Y3NiPt2In3 (P-62m) by r²SCAN -> energy above the convex hull 0.0 meV/atom, cohesive energy 4.92 eV atom⁻¹, N(E$_F$) 0.80 per eV per atom, unenhanced Sommerfeld coefficient γ 16.92 mJ/(mol K²), mass per unit volume 9.30 g/cm^3, E$_{form}$ (SOC) -0.962 eV atom⁻¹